Simulation summary

Hf2LiN3 (space group Immm, No. 71) by r²SCAN -> total magnetic moment per formula unit 0.00 Bohr magnetons
Rh5Y (space group P6/mmm, No. 191) by r²SCAN -> total magnetic moment per formula unit 0.00 Bohr magnetons
NbCu16Bi7O32 (space group C2, No. 5) by r2SCAN+U (remark: the magnetic order is undecided) -> magnetic moment 0.00 μB/formula unit
Hf2TiO6 (space group P-1) by r²SCAN -> magnetic moment 0.00 μB per formula unit